| Formula | Space group | Functional | Ratio of the middle to the lowest plasma frequency |
|---|---|---|---|
| La2Ge2Br | I41/amd | r2SCAN+rVV10 | 10.0 |